{"formula": "CrCmOS2", "sg": "C2/m, #12", "xc": "r2SCAN", "formation energy per atom [eV/atom]": -2.2}
{"formula": "Zn5Hg3S8", "sg": "P3m1, #156", "xc": "WC", "remark": "doubtful: it includes the strain energy of another functional's geometry", "formation energy per atom [eV/atom]": -0.6}